Computed values

| compound | symmetry | case | method | calculated bandgap energy [eV] |
|---|---|---|---|---|
| Sc2Te3 | R-3c | (0001) surface, 6.6 Å film | GW (G0W0@r²SCAN) | 2.17 |